First-principles data

| compound | symmetry | method | result |
|---|---|---|---|
| Cs$_{2}$Ni$_{3}$HfTe$_{6}$ | R$\bar{3}$m | DFT (r2SCAN) | unit-cell volume (hexagonal axes, 36 atoms) 1170 Å³ |
| KLaWO$_{4}$ | I4mm | DFT (PBE) | volume of the unit cell (14 atoms) 200.3 Å³ |
| Al$_{6}$As$_{5}$P | Cm | DFT (r2SCAN) | unit-cell volume (24 atoms) 539.3 Å³ |
| CaBiO$_{2}$I | Cmmm | r2SCAN+rVV10 | unit cell volume (20 atoms) 424.2 Å³ |
| LaHf$_{5}$ | P$\bar{6}$2m | DFT (r2SCAN) | unit cell volume 145.6 Å³; number of formula units Z 1 |
| Ti$_{2}$IrSi$_{2}$ | P4/mbm | DFT (r2SCAN) | cell volume V (Z = 2) 145.7 Å³ |
| C$_{4}$H$_{12}$N$_{2}$O$_{10}$P$_{2}$V$_{2}$ | P2$_{1}$/c | r2SCAN+U+rVV10 | unit cell volume (64 atoms) 568.3 Å³ |
| Cd$_{2}$SeTe | R3m | bond-order (force field) | volume of the unit cell (hexagonal axes) 367.9 Å³; number of formula units Z 3; volume per atom 30.66 Å³ |
| TiAlRu2 | P4/mmm | DFT (PBEsol) | cell volume (4 atoms) 54.63 Å³ |
| SrO | P63/mmc | hybrid DFT (HSE06) | cell volume V 80.88 Å³; number of atoms in the cell 4; volume per atom 20.22 Å³ |
| Sc$_{2}$FeSi$_{2}$ | P4/mbm | DFT (r2SCAN) | volume of the unit cell (10 atoms) 164.2 Å³; volume per atom 16.42 Å³ |
| La2MoO2 | I4/mmm | DFT (r2SCAN) | unit cell volume 222.9 Å³; number of atoms in the cell 10 |
| CuRhTe$_{2}$ | P$\bar{3}$m1 | DFT (r2SCAN) | unit cell volume (4 atoms) 82.32 Å³ |
| Ba$_{2}$SrO$_{3}$ | P$\bar{3}$m1 | DFT (PBEsol) | volume of the conventional unit cell (6 atoms) 116.2 Å³ |
| GaB3As3Sb | P3m1 | DFT (LDA) | conventional cell volume (8 atoms) 131.1 Å³ |
| C$_{2}$HgN$_{2}$ | I$\bar{4}$2d | rVV10 | unit cell volume (Z = 8) 859.7 Å³; volume per atom 21.49 Å³ |
| CaIn$_{2}$O$_{2}$ | P$\bar{3}$m1 | DFT (r2SCAN) | unit cell volume (Z = 1) 89.35 Å³ |
| Zr$_{3}$Ta$_{5}$N$_{6}$ | C2/m | HSE12+SOC | conventional cell volume 343.8 Å³; number of formula units Z 2; volume per atom 12.28 Å³ |
| WC-type NbN | P$\bar{6}$m2 | DFT (PBE) | cell volume V (2 atoms) 21.88 Å³ |
| Nb$_{2}$Ti$_{3}$C$_{5}$ | C2/m | DFT (PBEsol) | conventional cell volume 207.4 Å³; number of formula units Z 2 |
| In$_{5}$Sb$_{3}$As$_{2}$ | I$\bar{4}$m2 | DFT (PBEsol) | conventional cell volume 650.8 Å³; number of formula units Z 2 |
| Hf$_{4}$MoPd | P4/mmm | DFT (PBE) | conventional cell volume 117.2 Å³; number of formula units Z 1 |
| smithsonite (ZnCO$_{3}$) | R$\bar{3}$c | DFT (LDA) | conventional cell volume (hexagonal axes, Z = 6) 270.9 Å³ |
| Ga$_{5}$ScN$_{6}$ | C2/m | DFT (PBEsol) | cell volume V (24 atoms) 234.0 Å³; volume per atom 9.748 Å³ |
| PtPdNi$_{2}$Si$_{2}$Ge$_{2}$ | Pm | PET-OMat-S (machine-learned potential) | cell volume (Z = 1) 115.9 Å³ |
| Sc3AlC4 | Immm | DFT (r2SCAN) | volume of the unit cell (Z = 2) 185.0 Å³; volume per atom 11.56 Å³ |
| Ta$_{3}$Ga$_{2}$ | P4/mbm | DFT (PBEsol) | unit cell volume (10 atoms) 163.6 Å³ |
| CaPdAl$_{2}$Ge | I4mm | GAM | cell volume (10 atoms) 189.7 Å³ |
| MoB | P$\bar{6}$m2 | PET-OMAD-S (machine-learned potential) | cell volume 22.25 Å³; number of formula units Z 1 |
| Ga2IBr | Amm2 | r2SCAN+D4 | volume of the conventional unit cell 236.4 Å³; number of formula units Z 2 |
| K$_{2}$AcScSe$_{4}$ | P2/m | DFT (r2SCAN) | conventional cell volume (8 atoms) 244.5 Å³ |
| Rb$_{2}$NiPdF$_{6}$ | P4/mmm | r2SCAN+U | unit-cell volume (Z = 1) 147.0 Å³ |